Simulation summary

Compound  Space group  Theory  Remark  Result
ZrGeSi2Te6  No. 146  optB88-vdW  -  unit-cell volume (hexagonal axes, 30 atoms) 937.2 Å³
Sr3CaO4  No. 221  SevenNet-0 (machine-learned potential)  -  unit-cell volume 134.8 Å³; number of formula units Z 1
CePd2Si2  No. 139  DFT-r2SCAN  -  unit-cell volume (10 atoms) 177.5 Å³
CdHgSSe  No. 119  PET-OMat-S (machine-learned potential)  -  unit-cell volume (32 atoms) 909.3 Å³
LaCu2InO5  No. 62  DFT-r2SCAN  -  unit-cell volume 437.8 Å³; number of atoms in the cell 36
Ru4GeSi  P-6m2  DFT-PBEsol  -  unit-cell volume (6 atoms) 80.30 Å³
Ni3Pt4Zn2  No. 12  DFT-r2SCAN  -  unit-cell volume 240.3 Å³; number of formula units Z 2
Tl4Fe3Cl12  No. 87  r2SCAN+U+rVV10  -  unit-cell volume 943.5 Å³; number of atoms in the cell 38; volume per atom 24.83 Å³
monoclinic lithium metatitanate  -  DFT-HSE06  -  unit-cell volume 420.5 Å³; number of formula units Z 8
CsTlNi2Cr3O12  No. 198  r2SCAN+U  -  unit-cell volume (Z = 4) 1108 Å³
C8H20AsLiO4  No. 15  r2SCAN+D3(BJ)  doubtful: two programs disagree under rVV10  unit-cell volume 1214 Å³; number of formula units Z 4
HgGa2S4  Ama2  DFT-r2SCAN  -  unit-cell volume 643.2 Å³; number of atoms in the cell 28
Ti2Zn3Ga  No. 25  DFT-PBEsol  -  unit-cell volume 88.24 Å³; number of formula units Z 1
C5H9Cl4Hg2NO2  No. 1  SevenNet-0+D3(BJ) (machine-learned potential)  -  unit-cell volume 627.9 Å³; number of atoms in the cell 46
TaW4  No. 166  DFT-r2SCAN  -  unit-cell volume (hexagonal axes, Z = 3) 243.5 Å³
ZrTiCo2Si4  No. 6  CHGNet 0.3.0 (machine-learned potential)  -  unit-cell volume 109.0 Å³; number of atoms in the cell 8
Sn2H2Cl4  No. 14  r2SCAN+rVV10  -  unit-cell volume 393.2 Å³; number of atoms in the cell 16
TiMo  No. 221  PET-OMat-S (machine-learned potential)  -  unit-cell volume (Z = 1) 31.56 Å³; volume per atom 15.78 Å³
NiPt3Al8  Pm-3m  optB88-vdW  -  unit-cell volume (12 atoms) 207.6 Å³
RhNi3  I4/mmm  DFT-PBEsol  -  unit-cell volume 90.36 Å³; number of atoms in the cell 8
GaSF  No. 160  BLYP+D3(BJ)  -  unit-cell volume (hexagonal axes, 9 atoms) 173.0 Å³
Mo3NiB3  No. 63  DFT-r2SCAN  -  unit-cell volume (28 atoms) 286.7 Å³
YFeTeO6  P-31c  PBE+U  -  unit-cell volume (18 atoms) 230.2 Å³
Ni4CuAl5  P4/m  TPSS  -  unit-cell volume (10 atoms) 120.4 Å³; volume per atom 12.04 Å³